formula	space group	system	functional	calculated smallest direct gap [eV]
ZrSnO4	I-4m2	biaxially strained by +0.8% in the (001) plane	HSE06	5.202